| crystal | symmetry | system | method | result |
|---|---|---|---|---|
| Ba2NiPaO6 | Fm-3m, cubic | - | r²SCAN+U | energy above the hull (EAH) 20 meV/atom; density of states at the Fermi level 0.18 per eV per atom; bare electronic specific heat coefficient γ 4.3 mJ/(mol K²); crystallographic density Dx 7.56 g/cm³; formation energy with SOC -2.975 eV per atom |
| Sc5IrGa2 | I4/mcm, tetragonal | - | r2SCAN meta-GGA | energy above the hull (EAH) 78 meV/atom; cohesive energy per atom 4.76 eV per atom; density of states at the Fermi level 0.67 per eV per atom; bare electronic specific heat coefficient γ 12.64 mJ/(mol K²); crystallographic density Dx 5.73 g/cm³; formation energy with SOC -0.647 eV per atom |
| CoPdNi3 | Imm2, orthorhombic | +2.4% uniaxial strain along [001] | PBEsol+DMFT | electronic specific heat coefficient Cel/T 136.60 mJ/(mol K²) |
| CuVO3 | Im-3 | - | PBEsol+DMFT | electronic specific heat coefficient Cel/T 26.785 mJ/(mol K²) |
| La12Ni2Ir5 | C2/m, monoclinic | - | r2SCAN meta-GGA | energy above the hull (EAH) 37 meV/atom; cohesive energy per atom 5.41 eV per atom; density of states at the Fermi level 0.79 per eV per atom; bare electronic specific heat coefficient γ 35.3 mJ/(mol K²); crystallographic density Dx 8.23 g/cm³; formation energy with SOC -0.543 eV per atom |
| Ti3Pt12Cu | P4/mmm, tetragonal | on the lattice of Mn3Pt12Cu | PBEsol+DMFT | electronic specific heat coefficient Cel/T 25.94 mJ/(mol K²) |
| Sc6CoRh2 | Fmmm, orthorhombic | - | r2SCAN meta-GGA | energy above the hull (EAH) 45 meV/atom; cohesive energy per atom 4.94 eV per atom; density of states at the Fermi level 0.66 per eV per atom; bare electronic specific heat coefficient γ 13.95 mJ/(mol K²); crystallographic density Dx 5.05 g/cm³ |
| Rh5IrIn6 | P2/m | - | r2SCAN meta-GGA | energy above the hull (EAH) 11 meV/atom; cohesive energy per atom 4.52 eV per atom; density of states at the Fermi level 0.32 per eV per atom; bare electronic specific heat coefficient γ 9.1 mJ/(mol K²); crystallographic density Dx 11.7 g/cm³; formation energy with SOC -0.456 eV per atom |
| Mn6PtPd | Fm-3m, cubic | - | PBEsol+DMFT | electronic specific heat coefficient Cel/T 125.60 mJ/(mol K²) |
| Cu3Au-type TiIr3 | - | - | PBEsol+DMFT | electronic specific heat coefficient Cel/T 7.056 mJ/(mol K²) |
| Y4CoTe | Pnma | - | r2SCAN meta-GGA | energy above the hull (EAH) 46 meV/atom; cohesive energy per atom 4.45 eV per atom; density of states at the Fermi level 0.49 per eV per atom; bare electronic specific heat coefficient γ 6.96 mJ/(mol K²); crystallographic density Dx 5.71 g/cm³; formation energy with SOC -0.536 eV per atom |
| La8RuRh2Ir | P2/m | - | r2SCAN meta-GGA | energy above the hull (EAH) 18 meV/atom; cohesive energy per atom 5.19 eV per atom; density of states at the Fermi level 0.77 per eV per atom; bare electronic specific heat coefficient γ 21.8 mJ/(mol K²); crystallographic density Dx 6.78 g/cm³; formation energy with SOC -0.532 eV per atom |